Calculated properties

Ca3 Hg2 P4 (C2/m, monoclinic) was studied in DFT (r2SCAN), where its unit cell volume (18 atoms) equals 400.2 Å³. GdAu2 (P6222) was studied in DFT (r2SCAN), where its unit cell volume (Z = 3) equals 196.4 Å³. S1 Se3 Sn4 (R-3m, rhombohedral) was studied in PET-OMat-S (machine-learned potential), where its unit cell volume (hexagonal axes, 24 atoms) equals 649.2 Å³. Within PET-OMat-S (machine-learned potential), Cu3PTe4 (P-43m) is found to have a unit cell volume of 209.6 Å³, a number of atoms in the cell of 8 and a volume per atom of 26.20 Å³. Within DFT (r2SCAN), TaNbCo6 (Pmm2) is found to have a unit cell volume of 98.09 Å³, a number of formula units Z of 1 and a volume per atom of 12.26 Å³. Within r2SCAN+D3(BJ), Sb6Se2Te7 (C2/m) is found to have a unit cell volume (30 atoms) of 946.9 Å³. Cs2 F6 K1 Ti1 (Fm-3m, cubic) was studied in DFT (r2SCAN), where its unit cell volume equals 752.2 Å³ and its number of formula units Z equals 4. Bi1 Mo1 O4 (P2_1/c, monoclinic) was studied in DFT (r2SCAN), where its unit cell volume equals 331.4 Å³ and its number of formula units Z equals 4.